When vanadium aluminum carbide MAX phase is calculated with DFT (PBEsol), the bulk modulus is 184 GPa. When V2AlC (P63/mmc) is measured, the bulk modulus is 152 GPa (sound velocities).